1. Fe2AsSe3 in C2/m: r²SCAN+rVV10 volume of the unit cell 390.7 Å³, number of formula units Z 4
2. Ga₂Cu₃Y₄Ge₃ in P6̄m2, No. 187: PBE volume of the unit cell (Z = 1) 240.2 Å³
3. CdI2-type MgI₂ in P3̄m1, No. 164: r²SCAN+D3 volume of the unit cell 103.1 Å³, number of atoms in the cell 3
4. L12 Pt₃Mn in Pm3̄m, No. 221: SCAN+rVV10 volume of the unit cell 57.43 Å³, number of atoms in the cell 4
5. Sn₉Au₇Sr₄ in P4̄m2, No. 115: r2SCAN volume of the unit cell (20 atoms) 515.0 Å³, volume per atom 25.75 Å³
6. Co₂LiP₂ in I4/mmm, No. 139: r²SCAN+rVV10 volume of the unit cell (10 atoms) 121.4 Å³
7. MoFe₂ in P6₃/mmc, No. 194: PBE (remark: doubtful) volume of the unit cell 146.6 Å³, number of formula units Z 4, volume per atom 12.22 Å³
8. FeAl in P4/mmm: r2SCAN volume of the unit cell 25.56 Å³, number of atoms in the cell 2